Simulation summary

Crystal, Space group, Functional, Result
C10H16O2, "P21, #4", r²SCAN+rVV10, carbon 2p occupation number per atom 2.9; barycentre of the filled part of the C 2p band referenced to the valence band edge Ev -4.32 eV; hydrogen 1s occupation number per atom 0.7; barycentre of the filled part of the H 1s band referenced to the valence band edge Ev -4.88 eV; oxygen 2p occupation number per atom 4.6; barycentre of the filled part of the O 2p band referenced to the valence band edge Ev -3.19 eV
KAg2TaSe4, Ama2, r²SCAN+rVV10, potassium 3p occupation number per atom 6.0; barycentre of the filled part of the K 3p band referenced to the valence band edge Ev -14.18 eV; silver 4d occupation number per atom 9.7; barycentre of the filled part of the Ag 4d band referenced to the valence band edge Ev -3.87 eV; tantalum 5d occupation number per atom 3.9; selenium 4p occupation number per atom 4.6
V5Tl3O14, "P31m, #157", r2SCAN meta-GGA, oxygen 2p occupation number per atom 4.7; barycentre of the filled part of the O 2p band referenced to the valence band edge Ev -2.55 eV
VNa6H8, "Fm-3m, #225", r2SCAN meta-GGA, vanadium 3d occupation number per atom 3.9; barycentre of the filled part of the V 3d band referenced to the valence band edge Ev -0.65 eV; hydrogen 1s occupation number per atom 1.5; barycentre of the filled part of the H 1s band referenced to the valence band edge Ev -2.99 eV